DFT-r2SCAN gives ZnCdInPN4 [Pc] a unit cell volume (16 atoms) of 198.7 Å³ and a volume per atom of 12.42 Å³.